DFT results

formula & symmetry & method & result \\
\hline
delafossite PdCoO$_2$ & - & PET-OMAD-S (machine-learned potential) & cell volume V (hexagonal axes) 120.8 Å³; number of atoms in the cell 12 \\
Ti$_4$Rh$_5$Al & P4/mmm, #123 & DFT-r2SCAN & cell volume V 144.3 Å³; number of atoms in the cell 10 \\
Hf$_2$Nb$_3$N$_5$ & R-3m, #166 & PET-MAD-S 1.6 (machine-learned potential) & cell volume V (hexagonal axes, 30 atoms) 336.0 Å³ \\
V$_4$MoC$_4$ & I4/m, #87 & SG4 & cell volume V (18 atoms) 176.2 Å³ \\
Ge$_2$Si$_5$C$_5$ & Cm, #8 & PET-OMAD-S (machine-learned potential) & cell volume V 303.0 Å³; number of atoms in the cell 24 \\
Al$_3$P$_2$Sb & Imm2, #44 & DFT-PBEsol & cell volume V 276.6 Å³; number of atoms in the cell 12 \\
TaCoNi & Imma, #74 & mBEEF & cell volume V 146.1 Å³; number of formula units Z 4; volume per atom 12.18 Å³ \\
HfZrCoNi & Amm2, #38 & DFT-HSE06 & cell volume V 127.5 Å³; number of atoms in the cell 8 \\
ZnMn$_2$Si$_2$ & Pmma, #51 & DFT-PBE & cell volume V (Z = 2) 130.2 Å³ \\
ZnAl$_2$O$_4$ spinel & Fd-3m, #227 & rigid-ion Morse (force field) & cell volume V 522.1 Å³; number of atoms in the cell 56 \\
Ba$_2$Mg$_6$Si$_2$Ge & Amm2, #38 & PET-OMat-S (machine-learned potential) & cell volume V (22 atoms) 577.4 Å³; volume per atom 26.25 Å³ \\
CdTl$_2$Te$_4$ & I-4, #82 & PBE+D4 & cell volume V (Z = 2) 502.5 Å³ \\
YAl$_3$N$_4$ & Cm, #8 & DFT-r2SCAN & cell volume V 195.5 Å³; number of atoms in the cell 16; volume per atom 12.22 Å³ \\
SeOBr2 & P21 & r²SCAN+D4 & cell volume V (Z = 2) 227.9 Å³ \\
LiVOsPb & F-43m, #216 & DFT-PBEsol & cell volume V 244.4 Å³; number of atoms in the cell 16 \\
Mg2NiPdO6 & R3 & TM & cell volume V (hexagonal axes) 298.5 Å³; number of atoms in the cell 30 \\
Zr$_6$In$_2$N & P4/mmm, #123 & PET-OMat-S (machine-learned potential) & cell volume V 182.4 Å³; number of formula units Z 1; volume per atom 20.26 Å³ \\
Mg$_2$SnGeO$_6$ & C2/m, #12 & rigid-ion Morse (force field) & cell volume V 204.4 Å³; number of formula units Z 2 \\
ordered KI$_{0.5}$Br$_{0.5}$ & P4/mmm, #123 & PET-OMAD-S (machine-learned potential) & cell volume V 157.3 Å³; number of atoms in the cell 4 \\
NbS2Br2 & C2/m & rVV10 & cell volume V (20 atoms) 495.3 Å³ \\
LaCdAl & C2/m & DFT-r2SCAN & cell volume V (12 atoms) 309.2 Å³ \\
Pd4Ag2Hg & Immm & DFT-r2SCAN & cell volume V 227.9 Å³; number of atoms in the cell 14; volume per atom 16.28 Å³ \\
NaHgBr$_3$ & Pm-3m, #221 & DFT-r2SCAN & cell volume V (Z = 1) 170.2 Å³ \\
hcp Lu & - & optB88-vdW & cell volume V (2 atoms) 56.30 Å³ \\